First-principles data

ordered In₀.₆Ga₀.₄P₀.₈Sb₀.₂ [Cm, no. 8], (010)-oriented surface, 4.1 Å film by DFT (PBEsol) => E_vac − E_CBM 3.7 eV
NaHF₂(011̄2) (R3̄m)/MgS(100) (Fm3̄m) junction, fit 2 by r²SCAN+rVV10 => ideal work of separation 0.468 J m-2, minimum distance across the interface d_min 2.07 Å, interface dipole Δ -2.22 eV
As1 S5 Sc6 [C2/m, no. 12], (010)-oriented surface, 5.5 Å film by r²SCAN+rVV10 => electronic DOS in a window of about ±0.2 eV centered on the Fermi energy 0.477 states/eV per atom
iron telluride [I4̄m2, no. 119], double counting: fixed, bands: pbesol, kelvin: 600 by PBEsol+DMFT at 600 K with a fixed double counting => magnetic-ion character at the poorer band edge in DMFT, set to 0 if gapless or if a wide band determines the gap 0.00 %, DMFT average long-lived local moment per Fe atom 2.84 Bohr magnetons
Mg2 N2 O1 S1 Sc2 [I4/mmm, no. 139] by DFT (PBEsol) => polycrystalline transverse sound velocity 5.419 km s⁻¹, elastic Debye temperature θD 774.5 K
SrV2O6 [Pnma] by r²SCAN+U => formation energy -2.7 eV atom⁻¹
Ba2PtO4 [Cmmm] by DFT (PBEsol) => calculated band gap Eg 0.2 eV
Ca1 Pd2 Y1 [Fm3̄m, no. 225] by r2SCAN meta-GGA (remark: metallic, and in good metals electrons carry most of the heat) => Pugh ratio (K/G) 2.58, longitudinal speed of sound 4.25 km s⁻¹, transverse acoustic velocity 2.15 km s⁻¹, mean sound velocity vm 2.41 km s⁻¹, Debye temp. 258 K, theoretical minimum κL 0.62 W m⁻¹ K⁻¹
ordered Hf₂.₅Zr₁.₅N [Ibam, no. 72] by r2SCAN meta-GGA => electronic DOS at the Fermi energy 0.83 per eV per atom
wurtzite magnesium telluride, wavelength: 193 by HSE06 hybrid DFT => 193 nm refractive index calculated with the HSE06 hybrid functional 2.27, birefringence at 193 nm from the HSE06 band structure 0.266
Hg5 I2 [C2/m, no. 12] by r²SCAN+rVV10 => electron effective mass along the b axis 0.072 m_e, electron m* at 2° relative to the c axis 0.089 m_e, electron effective mass at 2° from the normal to the bc plane 0.23 m_e
Ca1 La3 Sb4 [Pm3̄m, no. 221] by r²SCAN+rVV10 => bare Drude plasma energy 2.67 eV, first (lowest) plasmon energy 13.65 eV, total solar absorptance of an opaque surface 64 %, light transmittance τv of a 10 nm layer 50 %, mean imaginary dielectric constant ε₂ due to interband transitions at wavelengths of 800 to 2500 nm 11
Ca1 H12 Sr6 [R3̄, no. 148] by r2SCAN meta-GGA => formation energy -0.6 eV atom⁻¹
AlAs(110) (F4̄3m)/GeSe(100) (Pnma) junction by r²SCAN+rVV10 => ideal work of separation 0.36 J m-2, minimum distance across the interface d_min 2.67 Å, interface dipole Δ 0.31 eV
Ag2 Bi1 Cl6 Tl1 [R3, no. 146], +3% biaxial strain in the (0001) plane, other dimensions held by HSE06 hybrid DFT => calculated band gap Eg 4.2 eV
TiNiRhSn [I-4m2] by r2SCAN meta-GGA => imaginary part of the interband dielectric function at 0.5 eV 23, imaginary part of the interband dielectric function at 0.75 eV 28, imaginary part of the interband dielectric function at 1 eV 30, imaginary part of the interband dielectric function at 1.25 eV 28, imaginary part of the interband dielectric function at 1.5 eV 31, imaginary part of the interband dielectric function at 2 eV 22